Simulation summary

| Crystal | Space group | Method | Net moment per formula unit [μB] |
|---|---|---|---|
| Zr2RhH | I4/mcm | r²SCAN | 0.00 |